Simulation summary

Task: estimate the r2SCAN+U result for orthorhombic Ag2NiPO4 (#31).
Answer: volume of the unit cell 209.4 Å³ and number of atoms in the cell 16

Task: estimate the r2SCAN result for cubic Ra2PtThO6 (#225).
Answer: volume of the unit cell 639.2 Å³ and number of atoms in the cell 40

Q: What does SCAN+rVV10 give for monoclinic Sr2Nb2O7 (#12)?
A: The volume of the unit cell (Z = 2) is 388.3 Å³ and the volume per atom is 17.65 Å³.

Task: estimate the r2SCAN+D3(BJ) result for triclinic AlIn3Se4 (#1).
Answer: volume of the unit cell (8 atoms) 211.9 Å³ and volume per atom 26.48 Å³

Q: What does r2SCAN+rVV10 give for triclinic Ir8As8Te3Se5 (#1)?
A: The volume of the unit cell (24 atoms) is 450.2 Å³.

Q: What does PBEsol give for rhombohedral IrRhNi2Al4 (#166)?
A: The volume of the unit cell (hexagonal axes, 24 atoms) is 303.5 Å³ and the volume per atom is 12.65 Å³.

Q: What does r2SCAN+rVV10 give for rhombohedral SrRhF6 (#148)?
A: The volume of the unit cell (hexagonal axes) is 352.2 Å³ and the number of formula units Z is 3.

Task: estimate the PBEsol result for rhombohedral Y4Pd2Ag (#166).
Answer: volume of the unit cell (hexagonal axes, Z = 3) 500.2 Å³